Simulation summary

Ba$_{3}$Ga$_{2}$Si$_{2}$ (space group Immm, No. 71) by r2SCAN => cell volume V (14 atoms) 428.5 Å³
WMoSi$_{2}$ (space group P2$_{1}$/m, No. 11) by PBEsol => cell volume V 111.3 Å³, number of formula units Z 2, volume per atom 13.92 Å³
LaBi$_{3}$O$_{6}$ (space group P2/c, No. 13) by r2SCAN+rVV10 => cell volume V 362.6 Å³, number of formula units Z 2, volume per atom 18.13 Å³
Cu$_{2}$ZnSnO$_{4}$ (space group C2/m, No. 12) by r2SCAN+rVV10 => cell volume V (Z = 2) 196.5 Å³
RhCo$_{3}$Ag$_{2}$ (space group P1, No. 1) by r2SCAN => cell volume V 82.33 Å³, number of formula units Z 1
MgAg$_{2}$SiSe$_{4}$ (space group I$\bar{4}$2m, No. 121) by r2SCAN => cell volume V 368.3 Å³, number of formula units Z 2, volume per atom 23.02 Å³
Cr2ZrO8 (space group Pmn21) by r2SCAN => cell volume V (Z = 2) 381.5 Å³, volume per atom 17.34 Å³
Au$_{3}$Zn$_{2}$Cu$_{6}$ (space group C2/m, No. 12) by HSE06 => cell volume V (22 atoms) 306.9 Å³
LuThPt$_{2}$ (space group Pnma, No. 62) by r2SCAN => cell volume V (16 atoms) 362.4 Å³, volume per atom 22.65 Å³
dihafnium sulfide (Hf$_{2}$S) (space group P$\bar{3}$m1, No. 164) by PET-OMat-S (machine-learned potential) => cell volume V 58.21 Å³, number of formula units Z 1, volume per atom 19.40 Å³
MoRe$_{16}$OsAs$_{42}$ (space group Cm, No. 8) by r2SCAN+rVV10 => cell volume V 2026 Å³, number of formula units Z 2, volume per atom 16.88 Å³
Y$_{2}$Mg$_{2}$O$_{5}$ (space group R32, No. 155) by r2SCAN => cell volume V (hexagonal axes, Z = 21) 2419 Å³
Ag2SrSnS4 (space group C2/m) by LDA => cell volume V 320.9 Å³, number of atoms in the cell 16
BaCaTe$_{2}$ (space group C2/m, No. 12) by r2SCAN+rVV10 => cell volume V 599.4 Å³, number of atoms in the cell 16
rock-salt SrTe (space group Fm-3m) by PBE+D3 => cell volume V 295.1 Å³, number of atoms in the cell 8, volume per atom 36.88 Å³
CaV2O6 (space group C2/m) by r2SCAN => cell volume V 255.2 Å³, number of atoms in the cell 18, volume per atom 14.18 Å³
GeSi$_{7}$ (space group P3m1, No. 156) by r2SCAN => cell volume V 163.2 Å³, number of atoms in the cell 8, volume per atom 20.39 Å³
gallium(III) arsenide (GaAs) (space group P6$_{3}$/mmc, No. 194) by LDA => cell volume V (4 atoms) 74.08 Å³
TiTaMoCo (space group F$\bar{4}$3m, No. 216) by r2SCAN => cell volume V 238.6 Å³, number of atoms in the cell 16
Ru$_{2}$P$_{2}$Se (space group P6$_{3}$/mmc, No. 194) by r2SCAN+rVV10 => cell volume V (10 atoms) 156.7 Å³
Ni5Ge2Si3 (space group C2/m) by r2SCAN => cell volume V 253.5 Å³, number of formula units Z 2
Al3AsSb2 (space group P3m1) by PBE => cell volume V 167.8 Å³, number of atoms in the cell 6, volume per atom 27.97 Å³
α-SnO (space group P4/nmm) by r2SCAN+D3(BJ) => cell volume V (Z = 2) 68.86 Å³, volume per atom 17.21 Å³
Au$_{3}$AsS$_{3}$ (space group R3c, No. 161) by PET-MAD-S 1.6 (machine-learned potential) => cell volume V (hexagonal axes) 930.7 Å³, number of atoms in the cell 42